According to r2SCAN, Cu8AuAl2 in C2/m has a volume of the conventional unit cell of 276.3 Å³ and a number of formula units Z of 2.
At the r2SCAN level, Gd₂Pt in Pnma, orthorhombic shows a unit cell volume of 308.6 Å³ and a number of atoms in the cell of 12.
According to HSE06, Fe₂SiO₄ in I4̄2d, tetragonal has a unit cell volume of 333.8 Å³ and a number of formula units Z of 4.
According to r2SCAN+U, KMnFeF7 in Imma has a cell volume (40 atoms) of 595.6 Å³.
At the r2SCAN+U level, K₂BaPuBr₈ in P2/m, monoclinic shows a conventional cell volume of 486.6 Å³ and a number of formula units Z of 1.
At the r2SCAN level, Li₂Y₂FeS₅ in Cm, monoclinic shows a cell volume V of 1615 Å³ and a number of atoms in the cell of 80.
According to LDA, Sr₂SnGe₂ in P2/m, monoclinic has a unit cell volume (Z = 1) of 131.7 Å³ and a volume per atom of 26.35 Å³.
According to r2SCAN, TiTaCr in C2 has a volume of the conventional unit cell of 2327 Å³ and a number of formula units Z of 48.
At the r2SCAN level, Ta₂Zr₂MoP₅ in P6̄m2, hexagonal shows a unit-cell volume (Z = 1) of 166.6 Å³ and a volume per atom of 16.66 Å³.
At the PBE level, MgGeP2 in I-42d shows a volume of the conventional unit cell (16 atoms) of 362.1 Å³.
At the Stillinger-Weber (force field) level, HgZnTe₂ in P3m1, trigonal shows a unit cell volume of 370.7 Å³, a number of formula units Z of 3 and a volume per atom of 30.89 Å³.
At the SevenNet-0 (machine-learned potential) level, Zr₂Nb₄FeAs₂ in Amm2, orthorhombic shows a conventional cell volume of 319.3 Å³ and a number of atoms in the cell of 18.